Simulation summary

Within r2SCAN, Pt1 Ti2 V1 (P42/mmc) is found to have an energy above the ground-state hull of 11 meV/atom, an E_coh of 5.56 eV per atom, a total density of states (TDOS) at E_F of 0.93 per eV per atom, a Sommerfeld constant without mass enhancement of 8.76 mJ/(mol K²), a ρ of 9.40 g/cm3 and a formation enthalpy with spin-orbit coupling of -0.637 eV per atom.
Within r2SCAN+rVV10, Cr1 Hf1 Te4 (P2/m) is found to have an energy above the ground-state hull of 31 meV/atom, an E_coh of 4.06 eV per atom, a total density of states (TDOS) at E_F of 0.36 per eV per atom, a Sommerfeld constant without mass enhancement of 5.04 mJ/(mol K²), a ρ of 7.20 g/cm3 and a formation enthalpy with spin-orbit coupling of -0.658 eV per atom.
La3Ag3Zn8 (Immm) was studied in r2SCAN, where its energy above the ground-state hull equals 10 meV/atom, its E_coh equals 2.63 eV per atom, its total density of states (TDOS) at E_F equals 0.53 per eV per atom, its Sommerfeld constant without mass enhancement equals 17.6 mJ/(mol K²) and its ρ equals 7.53 g/cm3.
La1 Sr3 Te8 Y3 (R-3m) was studied in r2SCAN+rVV10, where its energy above the ground-state hull equals 41 meV/atom, its E_coh equals 4.68 eV per atom, its total density of states (TDOS) at E_F equals 0.32 per eV per atom, its Sommerfeld constant without mass enhancement equals 11.4 mJ/(mol K²), its ρ equals 5.43 g/cm3 and its formation enthalpy with spin-orbit coupling equals -1.799 eV per atom.
Mg1 Pt5 Sb1 (P4/mmm) was studied in r2SCAN, where its energy above the ground-state hull equals 0.0 meV/atom, its E_coh equals 5.20 eV per atom, its total density of states (TDOS) at E_F equals 0.43 per eV per atom, its Sommerfeld constant without mass enhancement equals 7.14 mJ/(mol K²), its ρ equals 15.7 g/cm3 and its formation enthalpy with spin-orbit coupling equals -0.493 eV per atom.
Within r2SCAN+rVV10, F6 Hg3 Os1 (C2/m) is found to have an energy above the ground-state hull of 26 meV/atom, an E_coh of 3.15 eV per atom, a total density of states (TDOS) at E_F of 0.09 per eV per atom, a Sommerfeld constant without mass enhancement of 2.1 mJ/(mol K²), a ρ of 9.32 g/cm3 and a formation enthalpy with spin-orbit coupling of -1.538 eV per atom.
H6 N2 Rb1 Se1 (C2/c) was studied in r2SCAN+rVV10, where its energy above the ground-state hull equals 30 meV/atom, its E_coh equals 3.20 eV per atom, its total density of states (TDOS) at E_F equals 0.009 per eV per atom, its Sommerfeld constant without mass enhancement equals 0.2 mJ/(mol K²) and its ρ equals 2.52 g/cm3.
Bi1 La4 Se2 Te1 (P2/m) was studied in r2SCAN+rVV10, where its energy above the ground-state hull equals 20 meV/atom, its E_coh equals 5.34 eV per atom, its total density of states (TDOS) at E_F equals 0.47 per eV per atom, its Sommerfeld constant without mass enhancement equals 8.96 mJ/(mol K²), its ρ equals 6.93 g/cm3 and its formation enthalpy with spin-orbit coupling equals -1.911 eV per atom.
Cs2AlP3O10 (P21/c) was studied in r2SCAN, where its isochoric molar heat capacity at 50 K equals 67 J/(mol K), its isochoric molar heat capacity at 100 K equals 122 J/(mol K), its isochoric molar heat capacity at 200 K equals 206 J/(mol K), its isochoric molar heat capacity at 298 K equals 262 J/(mol K), its isochoric molar heat capacity at 600 K equals 344 J/(mol K) and its isochoric molar heat capacity at 1000 K equals 376 J/(mol K).
Ag1 Au5 Mg4 (P4/mmm) was studied in r2SCAN, where its energy above the ground-state hull equals 6 meV/atom, its E_coh equals 3.19 eV per atom, its total density of states (TDOS) at E_F equals 0.26 per eV per atom, its Sommerfeld constant without mass enhancement equals 6.2 mJ/(mol K²), its ρ equals 11.3 g/cm3 and its formation enthalpy with spin-orbit coupling equals -0.507 eV per atom.
Co1 Ni2 V3 (P4/mmm) was studied in r2SCAN, where its energy above the ground-state hull equals 59 meV/atom, its E_coh equals 4.81 eV per atom, its total density of states (TDOS) at E_F equals 0.95 per eV per atom, its Sommerfeld constant without mass enhancement equals 13.38 mJ/(mol K²) and its ρ equals 7.85 g/cm3.
Within r2SCAN, Zn-doped CuAl (Zn on 5/10 Al sites) is found to have a relative formation volume of 1.29 %, an energy of formation ΔE_f of -0.1720 eV/atom and an energy above competing phases of 0.0179 eV/atom.
La4 Sb2 Sn1 Te1 (I-4m2) was studied in r2SCAN+rVV10, where its energy above the ground-state hull equals 15 meV/atom, its E_coh equals 5.04 eV per atom, its total density of states (TDOS) at E_F equals 0.16 per eV per atom, its Sommerfeld constant without mass enhancement equals 3.12 mJ/(mol K²), its ρ equals 6.25 g/cm3 and its formation enthalpy with spin-orbit coupling equals -1.480 eV per atom.
Within r2SCAN+rVV10, Co1 P1 Sr1 (P4/nmm) is found to have an energy above the ground-state hull of 79 meV/atom, an E_coh of 4.30 eV per atom, a total density of states (TDOS) at E_F of 0.41 per eV per atom, a Sommerfeld constant without mass enhancement of 2.88 mJ/(mol K²) and a ρ of 4.54 g/cm3.
Ag2 Ge1 O6 Sc2 (C2/m) was studied in r2SCAN, where its isochoric molar heat capacity at 50 K equals 44 J/(mol K), its isochoric molar heat capacity at 100 K equals 89 J/(mol K), its isochoric molar heat capacity at 200 K equals 168 J/(mol K), its isochoric molar heat capacity at 298 K equals 212 J/(mol K), its isochoric molar heat capacity at 600 K equals 256 J/(mol K) and its isochoric molar heat capacity at 1000 K equals 267 J/(mol K).
Co5MnSe8 (F-43m) was studied in r2SCAN, where its isochoric molar heat capacity at 50 K equals 69 J/(mol K), its isochoric molar heat capacity at 100 K equals 192 J/(mol K), its isochoric molar heat capacity at 200 K equals 294 J/(mol K), its isochoric molar heat capacity at 298 K equals 322 J/(mol K), its isochoric molar heat capacity at 600 K equals 342 J/(mol K) and its isochoric molar heat capacity at 1000 K equals 347 J/(mol K).
B27-TiB was studied in PBEsol+DMFT, where its Sommerfeld parameter γ equals 2.674 mJ/(mol K²). Experimentally, TiB (Pnma) has a Sommerfeld coefficient of 2.96 mJ/(mol K²).
Within r2SCAN, Al2 C1 Ta3 (P4132) is found to have an isochoric molar heat capacity at 50 K of 25.8 J/(mol K), an isochoric molar heat capacity at 100 K of 67.8 J/(mol K), an isochoric molar heat capacity at 200 K of 108.6 J/(mol K), an isochoric molar heat capacity at 298 K of 126.0 J/(mol K), an isochoric molar heat capacity at 600 K of 142.8 J/(mol K) and an isochoric molar heat capacity at 1000 K of 147.0 J/(mol K).
Within r2SCAN+rVV10, amorphous Te70Sb18Si7Se5 (remark: a learned potential made the glass) is found to have a vibrational contribution to the entropy at 300 K of 5.89 k_B per atom and a phonon zero-point energy of 19.8 meV/atom.
NdOs2B2 (Fddd) was studied in r2SCAN (remark: 4f levels left out), where its energy above the ground-state hull equals 0.0 meV/atom, its total density of states (TDOS) at E_F equals 0.34 per eV per atom, its Sommerfeld constant without mass enhancement equals 4.05 mJ/(mol K²), its ρ equals 12.03 g/cm3 and its formation enthalpy with spin-orbit coupling equals -0.506 eV per atom.
Within r2SCAN, Hf4 N1 S5 (C2/m) is found to have an energy above the ground-state hull of 89 meV/atom, an E_coh of 6.23 eV per atom, a total density of states (TDOS) at E_F of 0.22 per eV per atom, a Sommerfeld constant without mass enhancement of 5.1 mJ/(mol K²), a ρ of 7.99 g/cm3 and a formation enthalpy with spin-orbit coupling of -1.729 eV per atom.
Ag5 Al1 (P-62m) was studied in r2SCAN, where its energy above the ground-state hull equals 24 meV/atom, its E_coh equals 3.02 eV per atom, its total density of states (TDOS) at E_F equals 0.23 per eV per atom, its Sommerfeld constant without mass enhancement equals 3.30 mJ/(mol K²) and its ρ equals 9.31 g/cm3.
Cs2PdAs (Cmcm) was studied in r2SCAN+rVV10, where its energy above the ground-state hull equals 0.0 meV/atom, its E_coh equals 2.74 eV per atom, its total density of states (TDOS) at E_F equals 0.33 per eV per atom, its Sommerfeld constant without mass enhancement equals 3.12 mJ/(mol K²) and its ρ equals 5.58 g/cm3.
Within r2SCAN, Al1 Mo2 V3 (P4/mmm) is found to have an energy above the ground-state hull of 43 meV/atom, an E_coh of 5.00 eV per atom, a total density of states (TDOS) at E_F of 0.65 per eV per atom, a Sommerfeld constant without mass enhancement of 9.24 mJ/(mol K²) and a ρ of 7.11 g/cm3.